Compound, Space group, Functional, Result
AgInGe2O6, R3, SevenNet-0 (machine-learned potential), unit-cell volume (hexagonal axes) 332.9 Å³; number of formula units Z 3
Zr3Ta2BeGa3, P63/mcm, GGA-PBEsol, unit-cell volume 305.6 Å³; number of formula units Z 2
InBAl2N4, P-42m, GGA-PBEsol, unit-cell volume (8 atoms) 81.78 Å³
BiNb5O4, P4/mmm, r²SCAN, unit-cell volume (10 atoms) 152.7 Å³
Nb8NiPt3, I4mm, MACE-MPA-0 (machine-learned potential), unit-cell volume (24 atoms) 405.5 Å³
L12 NaPb3, -, GGA-PBE, unit-cell volume 120.6 Å³; number of atoms in the cell 4; volume per atom 30.14 Å³
RuCo2Ni2Si10, R-3m, GGA-PBEsol, "unit-cell volume (hexagonal axes, 45 atoms) 588.9 Å³"
CsYCdCl6, P312, HSE, unit-cell volume 321.8 Å³; number of atoms in the cell 9